Computed values

crystal & symmetry & theory & net moment per formula unit [μB] \\
\hline
Ni2GaSb & Cmcm & r²SCAN & 0.00 \\
MgBe$_{2}$Br$_{6}$ & C2/m & rev-vdW-DF2 & 0.00 \\
SrLa$_{3}$Ru & Cmmm & r²SCAN & 0.00 \\
millerite (NiS) & R3m & vdW-DF3-opt2 & 0.00 \\
Cu$_{3}$ZnO$_{4}$ & P-1 & r²SCAN & 0.00 \\
NiHfO3 & R3c & r2SCAN+U & 0.00 \\
ZnGa$_{5}$Al$_{6}$Nb$_{3}$O$_{24}$ & Cm & r²SCAN & 0.00 \\
Ba$_{3}$PtO & P3m1 & r2SCAN+rVV10 & 0.00 \\